Computed values

With PBEsol+D3, we obtain for rhombohedral ZnGeN2 [R-3m, No. 166] ((0001) biaxial strain, ε∥ = -3.6%, ε⊥ = 0) an E(ε) − E(0) of 52.19 meV per atom and a mean in-plane normal stress in the tension-positive convention of -26.33 GPa.
Calculations on orthorhombic FeV2SbO8 [Cmmm, No. 65] with r²SCAN+U yield an E(lowest non-FM order) − E(FM) of -34 meV per magnetic atom.